{"compound": "Ba2TaN3", "space_group": "C2/c", "method": "r²SCAN", "specific heat c at T = 300 K [kJ/(kg K)]": 0.252}